Computed values

Within PET-MAD-S 1.6 (machine-learned potential), TaGeP in P4/nmm is found to have a cell volume (6 atoms) of 95.47 Å³ and a volume per atom of 15.91 Å³. Ga2In2B2AsSb5 in Pmm2 was studied in r2SCAN, where its cell volume equals 309.3 Å³ and its number of formula units Z equals 1. Li4NiN2 in Pmm2 was studied in r2SCAN, where its cell volume (Z = 1) equals 79.80 Å³. Within r2SCAN+U, CoO2 in I-42d is found to have a cell volume (Z = 4) of 228.2 Å³. YFe4Ge2 in P4_2/mnm was studied in r2SCAN, where its cell volume (14 atoms) equals 212.7 Å³. NaAlF4 in C2/m was studied in r2SCAN, where its cell volume (Z = 6) equals 495.7 Å³. BaCuAl6 in P4/mmm was studied in r2SCAN, where its cell volume (Z = 1) equals 162.9 Å³. In2SeS in Cm was studied in LDA, where its cell volume equals 186.1 Å³ and its number of formula units Z equals 2. Within PBE, C54 NbSi2 is found to have a cell volume (Z = 8) of 355.3 Å³. MgGeZn3O5 in Imm2 was studied in HSE06, where its cell volume equals 254.4 Å³ and its number of atoms in the cell equals 20. BaBiCuF7 in P2/c was studied in r2SCAN, where its cell volume equals 581.6 Å³, its number of atoms in the cell equals 40 and its volume per atom equals 14.54 Å³. Within r2SCAN, ScGa2N3 in Pmn2_1 is found to have a cell volume of 555.4 Å³ and a number of atoms in the cell of 48. Pt3In in I4/mmm was studied in r2SCAN+SOC, where its cell volume equals 130.3 Å³ and its number of formula units Z equals 2. Within PBEsol, Ba6SiGeO10 in I-42m is found to have a cell volume of 605.0 Å³, a number of formula units Z of 2 and a volume per atom of 16.81 Å³. Ni(NH3)2I2 in C2 was studied in r2SCAN+rVV10, where its cell volume equals 350.2 Å³ and its number of formula units Z equals 2. Within r2SCAN, La2RuIrB2N2 in P-4m2 is found to have a cell volume of 113.0 Å³ and a number of atoms in the cell of 8. NdNi4In in F-43m was studied in SevenNet-0 (machine-learned potential), where its cell volume (24 atoms) equals 364.0 Å³. Within HISS, HfZrN in Cmmm is found to have a cell volume (12 atoms) of 187.1 Å³. orthorhombic NiGe in Pnma was studied in LDA, where its cell volume equals 101.3 Å³ and its number of atoms in the cell equals 8. Within HSE06+D3, Sc2NiBi2 in R3m is found to have a cell volume (hexagonal axes) of 646.5 Å³ and a number of atoms in the cell of 30. Within r2SCAN, SrC6Br in P-6m2 is found to have a cell volume (Z = 2) of 245.6 Å³. GaGe2P in R3m was studied in HSE06, where its cell volume (hexagonal axes) equals 260.6 Å³, its number of formula units Z equals 3 and its volume per atom equals 21.72 Å³. LaIrSi3 in I4mm was studied in PET-OMat-S (machine-learned potential), where its cell volume (Z = 2) equals 182.8 Å³. Ta5Ga3 in I4/mcm was studied in PBEsol, where its cell volume equals 522.5 Å³, its number of formula units Z equals 4 and its volume per atom equals 16.33 Å³. Within LDA, face-centered cubic Pd is found to have a cell volume (4 atoms) of 56.60 Å³. MgPd5Cd2 in I4/mmm was studied in HISS, where its cell volume (Z = 2) equals 258.9 Å³. CrWO4 in P-1 was studied in HSE06, where its cell volume equals 124.1 Å³ and its number of formula units Z equals 2. MnGeTeO6 in P312 was studied in r2SCAN+U+rVV10, where its cell volume (9 atoms) equals 101.0 Å³ and its volume per atom equals 11.22 Å³. Within PET-OMat-S (machine-learned potential), ZrW2TiSi4 in Pmm2 is found to have a cell volume (8 atoms) of 126.4 Å³. Within r2SCAN+rVV10, UCI in C2/m is found to have a cell volume of 291.6 Å³, a number of formula units Z of 4 and a volume per atom of 24.30 Å³. Within r2SCAN+rVV10, TiSiS4 in P-4m2 is found to have a cell volume of 132.7 Å³, a number of formula units Z of 1 and a volume per atom of 22.12 Å³. Within MS-B86bl, BiTeSe in C2/m is found to have a cell volume of 388.9 Å³, a number of formula units Z of 4 and a volume per atom of 32.41 Å³.